compound	symmetry	theory	result
CsRh₂AsP	I4mm	GGA-PBE	unit-cell volume (10 atoms) 236.2 Å³; volume per atom 23.62 Å³
Pt₂CuIn	Fm3̄m	LDA	unit-cell volume (16 atoms) 239.5 Å³; volume per atom 14.97 Å³
Fe2OF3	P21	r2SCAN+U	unit-cell volume 139.4 Å³; number of atoms in the cell 12
Ta₃Re	Immm	r²SCAN	unit-cell volume 136.2 Å³; number of atoms in the cell 8; volume per atom 17.02 Å³
GaSe	C2/m	PET-MAD-S 1.6+D3(BJ) (machine-learned potential)	unit-cell volume (Z = 12) 589.5 Å³
NiO	I4/m	BEEF-vdW	unit-cell volume 178.1 Å³; number of atoms in the cell 16
Cu₁₆MnMo₇O₃₂	P1	r²SCAN	unit-cell volume (Z = 1) 718.5 Å³
CsLiSO	P3m1	LAK	unit-cell volume (8 atoms) 207.7 Å³; volume per atom 25.96 Å³
Ru2BiO6	P-31m	MACE-MPA-0 (machine-learned potential)	unit-cell volume (Z = 1) 118.7 Å³; volume per atom 13.18 Å³
HfTiN₂O	I4mm	r²SCAN	unit-cell volume 156.8 Å³; number of atoms in the cell 10
MgCd₃STe₃	P3m1	GGA-PBEsol	unit-cell volume 249.6 Å³; number of atoms in the cell 8
ScAgSn	P-6m2	r²SCAN	unit-cell volume (3 atoms) 62.80 Å³
CdZnS2	P-4m2	r²SCAN	unit-cell volume 89.38 Å³; number of formula units Z 1
AgCd₂GaSe₄	I4̄2m	GGA-PBEsol	unit-cell volume 418.6 Å³; number of atoms in the cell 16
Na₂LiAs	Cmcm	GGA-PBE	unit-cell volume (Z = 4) 369.0 Å³
Cu₂NiHfTe₈	P3̄m1	r2SCAN+rVV10	unit-cell volume (Z = 1) 301.4 Å³; volume per atom 25.12 Å³